DFT results

DFT (r2SCAN) predicts that AlB4Sb5 [R3m] has a cell volume V (hexagonal axes) of 603.2 Å³ and a number of formula units Z of 3.
PET-OMat-S (machine-learned potential) predicts that ZnIn2Te2Se2 [Fmm2] has a unit-cell volume (28 atoms) of 896.4 Å³.
MACE-MPA-0+D3(BJ) (machine-learned potential) predicts that COS [R3m] has a unit cell volume (hexagonal axes) of 209.2 Å³, a number of atoms in the cell of 9 and a volume per atom of 23.25 Å³.
DFT (r2SCAN) gives BaSr2Sn6 [P6/mmm] a unit cell volume of 307.3 Å³ and a number of atoms in the cell of 9.
DFT (r2SCAN) predicts that Y3RuAl3Ge2 [P-62m] has a unit cell volume of 178.1 Å³, a number of formula units Z of 1 and a volume per atom of 19.79 Å³.
r2SCAN+U+rVV10 predicts that CrSn2O6 [P42/mnm] has a volume of the conventional unit cell (Z = 2) of 200.2 Å³ and a volume per atom of 11.12 Å³.
DFT-PBE predicts that β′-MgAg has a volume of the unit cell of 37.28 Å³ and a number of formula units Z of 1.
DFT (r2SCAN) predicts that BaPd2In [P63/mmc] has a unit-cell volume of 208.4 Å³, a number of formula units Z of 2 and a volume per atom of 26.05 Å³.
DFT-PBEsol predicts that NaAgCl2 [P-4m2] has a cell volume (4 atoms) of 108.3 Å³.
DFT (r2SCAN) gives CaAg6In6 [Immm] a volume of the unit cell of 548.1 Å³ and a number of formula units Z of 2.
r2SCAN+rVV10 gives K2Ba [P63/mmc] a volume of the unit cell of 428.2 Å³ and a number of formula units Z of 2.
DFT-PBEsol gives MgTiSiO5 [Cc] a unit cell volume (Z = 4) of 355.5 Å³ and a volume per atom of 11.11 Å³.
SevenNet-0 (machine-learned potential) gives Cu2ZnPbS4 [I-42m] a cell volume (16 atoms) of 339.8 Å³.
DFT (r2SCAN) gives MoMn2PtN [P4/mmm] a cell volume (5 atoms) of 64.55 Å³.
DFT (r2SCAN) gives VCoSi [F-43m] a volume of the conventional unit cell of 155.8 Å³ and a number of formula units Z of 4.
LAK gives monoclinic GeP [C2/m] a unit-cell volume (24 atoms) of 571.2 Å³.
mBEEF gives SrSb2HfO6 [R3] (remark: doubtful) a conventional cell volume (hexagonal axes) of 557.4 Å³ and a number of formula units Z of 3.
DFT (r2SCAN) gives Ti11Fe25Ge12 [P4/mmm] a unit cell volume of 563.5 Å³ and a number of atoms in the cell of 48.
DFT-PBE gives Ca2Mg4AsN3 [Cm] a volume of the conventional unit cell (Z = 2) of 317.7 Å³.
optPBE-vdW predicts that LaZrCo2Ge2 [P-3m1] has a unit cell volume (Z = 1) of 112.1 Å³ and a volume per atom of 18.68 Å³.
DFT-PBEsol gives CdBiS2Cl [C2/m] a conventional cell volume of 465.5 Å³ and a number of formula units Z of 4.
DFT (r2SCAN) predicts that Sc2TcAl [Fm-3m] has a cell volume of 287.7 Å³ and a number of formula units Z of 4.
r2SCAN+rVV10 predicts that MoRh3Al2 [P4/mmm] has a cell volume of 81.15 Å³ and a number of formula units Z of 1.
DFT (LDA) predicts that cubic perovskite CsCaF3 has a cell volume V of 86.91 Å³ and a number of formula units Z of 1.
DFT-PBEsol gives Ag2Zn5Al [I4/mmm] a unit cell volume of 237.9 Å³ and a number of atoms in the cell of 16.
r2SCAN+U predicts that LiPu4F10 [P-1] has a unit-cell volume of 475.8 Å³ and a number of formula units Z of 2.
DFT-PBEsol predicts that ZrFeSb [P63mc] has a unit cell volume (Z = 2) of 106.6 Å³ and a volume per atom of 17.77 Å³.
r2SCAN+U predicts that Sr2TaVO6 [I4/mmm] has a conventional cell volume of 500.4 Å³ and a number of formula units Z of 4.
PET-OMat-S (machine-learned potential) predicts that PtNi3S6 [R3] has a unit cell volume (hexagonal axes) of 469.7 Å³ and a number of atoms in the cell of 30.
DFT (r2SCAN) predicts that Heusler ScCu2Ga [Fm-3m] has a volume of the conventional unit cell (16 atoms) of 230.6 Å³.
PET-MAD-S 1.6 (machine-learned potential) gives AuCs [Pm-3m] a unit cell volume (2 atoms) of 77.01 Å³ and a volume per atom of 38.51 Å³.
BLYP gives Sr2ZrSnO6 [I4/m] a unit cell volume (Z = 2) of 291.8 Å³.